DFT results

Li2MgGeO4 (space group Pmn21) by harmonic phonons in HSE06 (as a correction to r²SCAN's) → average vibrational frequency calculated with the HSE06 hybrid functional 425 cm⁻¹, HSE06 zero-point energy 79.0 meV/atom, HSE06-calculated lowest vibrational frequency among modes that double the unit cell (negative for an unstable mode) 83 cm⁻¹, phonon ω_max (HSE06) 833 cm⁻¹, HSE06-calculated single-axis √⟨u²⟩ of Ge at T = 0 K 0.0357 Å, HSE06-calculated mean force constant of the germanium sublattice 618 N/m